Simulation summary

r2SCAN predicts that MnNi3C (space group Pm-3m) has a net spin moment of 1.14 μ_B/atom.
r2SCAN+rVV10 predicts that ThOS (space group P4/nmm) has a net spin moment of 0.00 μ_B/atom.
r2SCAN+rVV10 predicts that InSeBr (space group C2/m) has a net spin moment of 0.00 μ_B/atom.
r2SCAN+U predicts that NaFe₅O₈ (sodium iron oxide) (space group R3m) has a net spin moment of 0.71 μ_B/atom.
HSE06 gives Na2SO4 (space group Cmcm) a net spin moment of 0.00 μ_B/atom.
r2SCAN predicts that Zr₂AsTe₂ (space group R-3m) has a net spin moment of 0.00 μ_B/atom.
r2SCAN+U gives MnScAlO₄ (manganese scandium aluminum oxide) (space group R3m) a net spin moment of 0.00 μ_B/atom.
r2SCAN predicts that PtAu intermetallic (space group R-3m) has a net spin moment of 0.00 μ_B/atom.
r2SCAN gives TiIr (space group P4/mmm) a net spin moment of 0.00 μ_B/atom.
r2SCAN predicts that Th₂ReOs₃ intermetallic (space group R-3m) has a net spin moment of 0.00 μ_B/atom.
r2SCAN gives Li₂BeCO₄ (space group I-4) a net spin moment of 0.00 μ_B/atom.
r2SCAN gives FeCoP₂ (iron cobalt phosphide) (space group P2₁/c) a net spin moment of 0.00 μ_B/atom.
r2SCAN+rVV10 gives Cs2InGaBr6 (space group Fm-3m) a net spin moment of 0.00 μ_B/atom.
r2SCAN predicts that BaSn intermetallic (space group Pm-3m) has a net spin moment of 0.00 μ_B/atom.
r2SCAN+rVV10 gives NaHgSb (space group P63/mmc) a net spin moment of 0.00 μ_B/atom.
r2SCAN predicts that KScOCl₂ (space group P4/mmm) has a net spin moment of 0.00 μ_B/atom.
rev-vdW-DF2 gives ScAlTe₃ (scandium aluminum telluride) (space group R3m) a net spin moment of 0.00 μ_B/atom.
r2SCAN predicts that LaYNiMnO6 (space group R3) has a net spin moment of 0.50 μ_B/atom.
r2SCAN gives Cs₃YO₃ (cesium yttrium oxide) (space group C2/m) a net spin moment of 0.00 μ_B/atom.
r2SCAN+rVV10 predicts that Bi2Te3 (space group C2/m) has a net spin moment of 0.00 μ_B/atom.
PBEsol gives GaAl (space group P4/nmm) a net spin moment of 0.00 μ_B/atom.
r2SCAN+rVV10 gives KNbSe₂ (potassium niobium selenide) (space group P-6m2) a net spin moment of 0.00 μ_B/atom.
r2SCAN+U predicts that Y₂CuTiO₆ (yttrium copper titanium oxide) (space group P2₁/c) has a net spin moment of 0.00 μ_B/atom.
r2SCAN gives ZnTa₂S₄ (zinc tantalum sulfide) (space group Pnnm) a net spin moment of 0.00 μ_B/atom.
r2SCAN+D4 predicts that LaBi₂O₃Cl₃ (space group P2₁/m) has a net spin moment of 0.00 μ_B/atom.
r2SCAN+rVV10 gives NaPaO₃ (sodium protactinium oxide) (space group Pnma) a net spin moment of 0.00 μ_B/atom.
r2SCAN gives Rb₄MgI₆ (rubidium magnesium iodide) (space group R-3c) a net spin moment of 0.00 μ_B/atom.
PBEsol predicts that CuS (copper sulfide) (space group F-43m) has a net spin moment of 0.00 μ_B/atom.
r2SCAN predicts that Li₄ZnP₂ (lithium zinc phosphide) (space group R-3m) has a net spin moment of 0.00 μ_B/atom.
r2SCAN+U+rVV10 predicts that Tl₂MnVBr₆ (thallium manganese vanadium bromide) (space group P2₁/c) has a net spin moment of 0.80 μ_B/atom.
PBEsol predicts that CsKS (cesium potassium sulfide) (space group Pnma) has a net spin moment of 0.00 μ_B/atom.
r2SCAN+U predicts that Sr2TiReO6 (space group Fm-3m) has a net spin moment of 0.00 μ_B/atom.